DFT results

chalcopyrite AgInS2 [I-42d] | PBEsol | conventional cell volume (Z = 4) 381.2 Å³
Zr5Al2C3 [R-3m] | SevenNet-l3i5 (machine-learned potential) | conventional cell volume (hexagonal axes) 500.4 Å³ | number of formula units Z 3 | volume per atom 16.68 Å³
S3Sb2 [No. 166] | PET-OMat-S+D3(BJ) (machine-learned potential) | conventional cell volume (hexagonal axes) 357.9 Å³ | number of atoms in the cell 15 | volume per atom 23.86 Å³
Ag2MnGeSe4 [I-42m] | PBEsol (remark: not the ground state) | conventional cell volume 330.3 Å³ | number of formula units Z 2 | volume per atom 20.64 Å³
Mg-In compound Mg5In4 [No. 139] | r²SCAN | conventional cell volume 415.4 Å³ | number of atoms in the cell 18
Ti-W-Pt compound TiWPt6 [No. 187] | r²SCAN | conventional cell volume 121.4 Å³ | number of formula units Z 1
Hg4S2SeTe [I-42m] | MS0 | conventional cell volume 461.2 Å³ | number of formula units Z 2
AlVO4 (aluminum vanadium oxide) [No. 13] | vdW-DF3-opt2 | conventional cell volume 110.9 Å³ | number of formula units Z 2
BaCu2S2 (barium copper sulfide) [No. 141] | r2SCANh | conventional cell volume (20 atoms) 500.8 Å³
As8GdIn23Se24 [No. 8] | r2SCAN+rVV10 | conventional cell volume 3283 Å³ | number of formula units Z 2
Pd-Ni compound PdNi [No. 164] | PBEsol | conventional cell volume 50.93 Å³ | number of atoms in the cell 4
Cu2SrSnSe4 (copper strontium tin selenide) [No. 121] | WC (remark: doubtful: it relaxed to a cell whose proportions differ from the given one's by over 8%) | conventional cell volume 391.6 Å³ | number of atoms in the cell 16
BaHKO [No. 129] | r²SCAN | conventional cell volume (8 atoms) 176.4 Å³ | volume per atom 22.06 Å³
Mg-Ag-Al compound Mg4AgAl [No. 97] | PBEsol | conventional cell volume 245.6 Å³ | number of formula units Z 2
Ag2BaSe4Si [No. 121] | PBEsol | conventional cell volume (Z = 2) 403.6 Å³
cubic Laves phase LaAl2 [Fd-3m] | PBEsol | conventional cell volume 524.8 Å³ | number of formula units Z 8